Simulation summary

Task: estimate the GGA-PBEsol result for ScGa2AlN4 (P-42m).
Answer: unit-cell volume (8 atoms) 94.69 Å³

Q: What does DFT-LDA give for L12 VIr<sub>3</sub>?
A: The unit-cell volume is 53.44 Å³ and the number of formula units Z is 1.

Q: What does GGA-PBEsol give for InGaBAlSb4 (Pm)?
A: The unit-cell volume is 217.6 Å³ and the number of atoms in the cell is 8.

Task: estimate the r²SCAN result for NbW (Pm-3m).
Answer: unit-cell volume 33.66 Å³ and number of formula units Z 1

Task: estimate the PBEsol+D3(BJ) result for Sr2ZnO3 (P-3m1).
Answer: unit-cell volume 82.66 Å³ and number of formula units Z 1

Task: estimate the rVV10 result for inverse Heusler Fe<sub>2</sub>CoSi.
Answer: unit-cell volume 177.9 Å³, number of formula units Z 4 and volume per atom 11.12 Å³

Q: What does PET-MAD-S 1.6 (machine-learned potential) give for SnH<sub>2</sub> (Fm-3m)?
A: The unit-cell volume (Z = 4) is 152.3 Å³.

Q: What does r²SCAN give for La<sub>2</sub>MgTiO<sub>6</sub> (P2<sub>1</sub>/c)?
A: The unit-cell volume is 244.2 Å³ and the number of atoms in the cell is 20.

Task: estimate the CHGNet 0.3.0 (machine-learned potential) result for Ba<sub>2</sub>LaTaO<sub>6</sub> (R-3).
Answer: unit-cell volume (hexagonal axes) 498.3 Å³ and number of formula units Z 3

Task: estimate the r2SCAN+U+rVV10 result for Fe3Br5F2 (P2/m).
Answer: unit-cell volume (Z = 2) 470.8 Å³ and volume per atom 23.54 Å³

Q: What does SevenNet-0 (machine-learned potential) give for Rh<sub>2</sub>Ni (C2/m)?
A: The unit-cell volume is 159.7 Å³ and the number of atoms in the cell is 12.

Task: estimate the MACE-MPA-0 (machine-learned potential) result for SrLuO<sub>4</sub> (Cm).
Answer: unit-cell volume 175.9 Å³ and number of atoms in the cell 12

Task: estimate the r2SCAN+rVV10 result for AgNbS<sub>2</sub> (P6<sub>3</sub>/mmc).
Answer: unit-cell volume (8 atoms) 138.7 Å³

Task: estimate the HSE06+D3 result for ordered BeTe<sub>0.5</sub>Se<sub>0.5</sub> (I-42d).
Answer: unit-cell volume 299.0 Å³ and number of atoms in the cell 16

Task: estimate the optB88-vdW result for MoSCl (P-1).
Answer: unit-cell volume 237.0 Å³ and number of formula units Z 4

Q: What does GGA-PBEsol give for RuGe (Pm-3m)?
A: The unit-cell volume (Z = 1) is 27.05 Å³.

Q: What does r2SCAN+U+rVV10 give for FeNbI<sub>6</sub> (P1)?
A: The unit-cell volume is 288.9 Å³, the number of formula units Z is 1 and the volume per atom is 36.11 Å³.

Task: estimate the r2SCAN+rVV10 result for Ag<sub>3</sub>Pb<sub>2</sub>Cl<sub>7</sub> (Cm).
Answer: unit-cell volume 574.3 Å³ and number of formula units Z 2

Q: What does GGA-PBE give for Ni3Sn4 (C2/m)?
A: The unit-cell volume is 256.9 Å³ and the number of atoms in the cell is 14.

Q: What does PET-OMat-S (machine-learned potential) give for Ba2GeTe4 (P21/m)?
A: The unit-cell volume (14 atoms) is 553.8 Å³.

Q: What does HSE give for BeHg<sub>3</sub>S<sub>2</sub>Te<sub>2</sub> (Cm)?
A: The unit-cell volume (Z = 2) is 435.0 Å³.

Q: What does PET-OMat-S (machine-learned potential) give for BaAg2SiSe2Te2 (C2)?
A: The unit-cell volume is 484.2 Å³, the number of formula units Z is 2 and the volume per atom is 30.26 Å³.

Task: estimate the PET-OMat-S (machine-learned potential) result for ScInSe<sub>2</sub> (P6<sub>3</sub>/mmc).
Answer: unit-cell volume (8 atoms) 206.1 Å³ and volume per atom 25.77 Å³

Q: What does GGA-PBEsol give for rhombohedral Cd5SSeTe3 (R3m, #160)?
A: The unit-cell volume (hexagonal axes) is 928.1 Å³, the number of formula units Z is 3 and the volume per atom is 30.94 Å³.

Q: What does r2SCAN+U give for SrCoNpO5 (C2/c)?
A: The unit-cell volume is 488.0 Å³ and the number of atoms in the cell is 32.

Q: What does DFT-LDA give for RbNaCdO<sub>2</sub> (C2/m)?
A: The unit-cell volume is 349.7 Å³ and the number of formula units Z is 4.

Q: What does GGA-PBEsol give for TiSnSi<sub>2</sub>O<sub>8</sub> (Immm)?
A: The unit-cell volume (24 atoms) is 228.9 Å³.

Q: What does r²SCAN give for CaHgSn (P63mc)?
A: The unit-cell volume (6 atoms) is 157.9 Å³.

Task: estimate the DFT-LDA result for TiPtSi (F-43m).
Answer: unit-cell volume 195.3 Å³ and number of atoms in the cell 12

Q: What does r²SCAN give for Sr<sub>2</sub>AgGe<sub>2</sub> (C2/m)?
A: The unit-cell volume (20 atoms) is 535.3 Å³.

Task: estimate the GGA-PBEsol result for Mo<sub>4</sub>CrMn<sub>3</sub> (P4/mmm).
Answer: unit-cell volume (8 atoms) 103.9 Å³

Q: What does r²SCAN give for VW<sub>3</sub> (Fm-3m)?
A: The unit-cell volume (16 atoms) is 243.5 Å³.